Calculated properties

amorphous Ti0.5Zr0.32La0.18O1.91 by r2SCAN+rVV10 (remark: a learned potential made the glass) → ρ 4.98 g/cm³